First-principles data

CaCoRuP2 [I-4m2]; r2SCAN meta-GGA; interband part of Im ε(ω) at a photon energy of 0.5 eV 14; interband part of Im ε(ω) at a photon energy of 0.75 eV 21; interband part of Im ε(ω) at a photon energy of 1 eV 23; interband part of Im ε(ω) at a photon energy of 1.25 eV 21; interband part of Im ε(ω) at a photon energy of 1.5 eV 18; interband part of Im ε(ω) at a photon energy of 2 eV 14
C₁₁H₇AuIN [P-1, no. 2]; r2SCAN+rVV10; zz component of the N electric-field-gradient tensor in its principal axis system -1.28 ×10²¹ V/m²; magnitude of the N quadrupole coupling constant 0.632 MHz; maximum nitrogen nuclear quadrupole resonance (NQR) frequency 0.621 MHz; zz component of the I electric-field-gradient tensor in its principal axis system 50.6 ×10²¹ V/m²; I quadrupolar asymmetry parameter η_Q 0.09
CoMn₂O₃ [P4₂/mmc, no. 131]; r2SCAN+U; bulk elastic modulus 102 GPa
Cu₆CoO₈ [Fm-3m, no. 225]; r2SCAN+U; real part of the dielectric function at 633 nm 4.2; imaginary part of the dielectric constant at a wavelength of 633 nm 2.0
a-ZrO₂/Pt₃Ta interface; r2SCAN with HSE06 band edges (remark: a learned potential made the glass; doubtful); Schottky barrier to the valence band 3.33 eV
ZrAuZn [P6₃/mmc, no. 194]; r2SCAN meta-GGA; Zr quadrupolar asymmetry parameter η_Q 0.00; zz component of the Zn electric-field-gradient tensor in its principal axis system 6.63 ×10²¹ V/m²; Zn quadrupolar asymmetry parameter η_Q 0.00
TaV₂Mn [Immm, no. 71]; r2SCAN meta-GGA; D_calc 10.23 g cm⁻³; mean nearest-neighbour distance 2.563 Å; unit-cell parameter a 3.000 Å; lattice constant b 4.171 Å; unit cell dimension c 8.763 Å; average distance from the V site to its 14 nearest neighbors 2.789 Å
Co₂FeGa [P4/mmm, no. 123]; DFT (PBEsol); electron-phonon coupling strength in the minority spin channel 0.11; minority-spin transport electron-phonon coupling constant 0.13
La₃AgSiSe₇ [P6₃, no. 173], Zr substitutional on La; r2SCAN with HSE06 band edges; spectral width of the emission at T = 300 K (h⁺ capture, initial q = 0) 0.33 eV
BaGd₂PtO₅ [P4/mbm, no. 127]; r2SCAN meta-GGA; rms displacement of Ba along c at 298 K 0.096 Å; rms displacement of Ba perpendicular to c at 298 K 0.083 Å; rms displacement of Gd along c at 298 K 0.069 Å; rms displacement of Gd perpendicular to c at 298 K 0.066 Å; rms displacement of Pt along c at 298 K 0.051 Å; rms displacement of Pt perpendicular to c at 298 K 0.062 Å
BiSb3Te6 [Cm]; r2SCAN+rVV10 and r2SCAN; C11 33.7 GPa; C12 16.2 GPa; C13 20.8 GPa; C22 75.1 GPa; C23 21.6 GPa; C33 68.6 GPa
Ti₃Co₂Ni [P4/mmm, no. 123]; r2SCAN meta-GGA; wavelength of the dip in R(λ) 670 nm; reflectance at the dip 41 %
FrCsBr2Cl2 [P-1]; r2SCAN meta-GGA; formation energy -1.58 eV/atom
strontium orthoborate (Sr₃(BO₃)₂) [R-3c, no. 167]; r2SCAN meta-GGA; maximum phonon frequency 1329 cm^-1; highest zone-centre LO frequency 1329 cm^-1; centroid of the phonon DOS 447 cm^-1; first-moment Debye temperature 858 K; largest phonon band gap 283 cm^-1; E_ZPE 83.2 meV/atom
K₂PrBr₅ [Pnma, no. 62]; r2SCAN+rVV10; gravimetric heat capacity at constant volume (298 K) 0.315 J/(g K)
BaAg2Te2 [Pnma]; HSE06+D3; net magnetization 0.00 μB per atom